| Formula | Symmetry | Method | Result |
|---|---|---|---|
| monoclinic PtAgO2 | P2/m, No. 10 | DFT (PBEsol) | unit cell volume 106.9 Å³; number of atoms in the cell 8; volume per atom 13.36 Å³ |
| triclinic ordered LiAl0.5Ga0.5Se0.5Te1.5 | P1, No. 1 | MACE-MPA-0+D3(BJ) (machine-learned potential) | cell volume V (8 atoms) 217.0 Å³; volume per atom 27.13 Å³ |
| monoclinic TaSeBr | C2/m, No. 12 | r2SCAN meta-GGA | conventional cell volume (Z = 12) 914.8 Å³ |
| orthorhombic CoAg2Cu | Ama2, No. 40 | SevenNet-l3i5 (machine-learned potential) | unit cell volume (16 atoms) 238.4 Å³ |